DFT results

CsKBr2 [P4/mmm] / PBEsol / ρ_calc: 3.283 g/cm3 / mean nearest-neighbour distance: 3.474 angstrom / mean K–neighbor distance (6 nearest neighbors): 3.475 angstrom / mean Cs–neighbor distance (6 nearest neighbors): 3.475 angstrom